{"formula": "IrNi₂AgO₆", "sg": "R3, rhombohedral", "case": "Co substituting for Ni (CoNi) (3-fold site), Co doping level: 25%", "xc": "r2SCAN", "remark": "doubtful", "average DOS within approximately ±0.4 eV of the Fermi level [states/eV per atom]": 0.606, "spin polarization around the Fermi energy [%]": 0.72, "total spin moment ms of the cell [Bohr magnetons]": 5.683, "largest local magnetic moment (spin contribution) [Bohr magnetons]": 2.385}
{"formula": "Ag₆NiGe₂O₆", "sg": "P3̄1m, trigonal", "xc": "r2SCAN", "minimum plasma energy over polarizations [eV]": 0.72, "Ep,mid/Ep,max of the three principal plasma energies": 1, "solar absorption efficiency of a flat surface [%]": 47, "visible light transmittance of a film 10 nm thick [%]": 90, "−ε′/ε″ (633 nm)": 0.00, "reflectance at 633 nm [%]": 59}
{"formula": "Rh₂TaSi", "sg": "I4/mmm, tetragonal", "xc": "r2SCAN", "DOS(EF) [per eV per atom]": 0.57}
{"formula": "Ba₂Sc₂O₅", "sg": "Pnma, orthorhombic", "case": "calculated at 300 K", "xc": "r2SCAN", "50% quantile of the κL-weighted phonon frequency distribution for a 100 nm grain size [cm⁻¹]": 60, "90% quantile of the κL-weighted phonon frequency distribution for a 100 nm grain size [cm⁻¹]": 372}
{"formula": "Na₂LiGaI₄", "sg": "P2/m, monoclinic", "xc": "r²SCAN+rVV10", "calculated smallest direct gap including spin–orbit coupling (SOC) [eV]": 3.12}
{"formula": "BeHg₃S₄", "sg": "I4̄2m, tetragonal", "xc": "PBEsol", "remark": "doubtful", "lattice contribution to the c-axis thermal conductivity at 300 K [W m⁻¹ K⁻¹]": 0.995}
{"formula": "P-4m2 InGaAs2(100) [zincblende (110)] on I-42d CuGaTe2(110)", "xc": "HSE06", "remark": "not checked against measurements", "VBO (InGaAs₂ relative to CuGaTe₂) [eV]": -0.25, "CBO (InGaAs₂ relative to CuGaTe₂) [eV]": -0.87}
{"formula": "NiFePa2O8", "sg": "I-4", "xc": "r²SCAN+U", "conduction-band effective mass parallel to the ab plane [mₑ]": 14, "effective mass of electrons along the crystallographic c axis [mₑ]": 31}
{"formula": "Rh₂Pt₆Sn", "sg": "P4₂/mnm, tetragonal", "xc": "r2SCAN", "atomic volume [Å³ per atom]": 15.3}
{"formula": "CdSnAsP", "sg": "Cc, monoclinic", "xc": "r²SCAN+SOC", "remark": "The undoped crystal's own electrons and holes change the coefficient by 10 μV/K or more up to 10¹⁸ per cm³ at 600 K and up to 10¹⁹ at 900 K, and the second set's often at heavier doping and lower temperature too. Those values, of which some even have their sign reversed, hang on the gap, and on giving electrons and holes the same relaxation time. r2SCAN usually makes a gap too narrow. HSE06 gives these bands a gap of 0.74 eV", "Seebeck coefficient at zero doping and T = 300 K [μV K⁻¹]": -482, "Seebeck coefficient at zero doping and T = 600 K [μV K⁻¹]": -244, "Seebeck coefficient at zero doping and T = 900 K [μV K⁻¹]": -155}
{"formula": "AgPSe₃", "sg": "C2/m, monoclinic", "case": "valence-band holes", "xc": "r²SCAN+SOC", "remark": "The undoped crystal's own electrons and holes change the coefficient by 10 μV/K or more up to 10¹⁹ per cm³ at 900 K, and the second set's often at heavier doping and lower temperature too. Those values hang on the gap, and on giving electrons and holes the same relaxation time. r2SCAN usually makes a gap too narrow. HSE06 gives these bands a gap of 1.53 eV", "thermopower S with 1e+18 carriers/cm³ at 600 K [μV K⁻¹]": 715, "thermopower S with 1e+19 carriers/cm³ at 600 K [μV K⁻¹]": 518, "thermopower S with 1e+20 carriers/cm³ at 600 K [μV K⁻¹]": 321, "thermopower S with 1e+21 carriers/cm³ at 600 K [μV K⁻¹]": 136}
{"formula": "Si5C", "sg": "P2/m", "case": "neutral Si vacancy (site 3 of 5), 24-atom cell, Si-rich", "xc": "r2SCAN", "E_form [eV]": 1.45}